With DFT (PBEsol), we obtain for tetragonal Mn2Fe3Pd2 intermetallic [I4mm, tetragonal] (remark: another spin order may be lower) a net moment of 10.34 μB/formula unit.
Calculations on tetragonal Mn2NF [P4/nmm, tetragonal] with DFT (r2SCAN) yield a net moment of 0.00 μB/formula unit.
With DFT (r2SCAN), we obtain for MgTi2Rh [P4/nmm] a net moment of 0.00 μB/formula unit.
With PBEsol+U, we obtain for ilmenite-type nickel titanate (remark: other calculations of this phase find no net moment) a net moment of 2.0 μB/formula unit.